[ensemble Monte Carlo (on r²SCAN's valleys corrected by HSE06)] CdSc2S4 (Fd-3m, No. 227): average electron transit velocity for the first 50 nm traveled in a 100 kV/cm field = 1.19 10⁷ cm/s, electron drift velocity under an applied field of 100 kV/cm = 1.30 10⁷ cm/s